Computed values

orthorhombic iridium monoboride (#63); PBEsol+SOC; maximum phonon energy: 90 meV
rhombohedral CuGeAsTe (#160); DFT-r2SCAN; maximum phonon energy: 30 meV
FeB-type hafnium monosilicide (#62); PBEsol+SOC; maximum phonon energy: 52 meV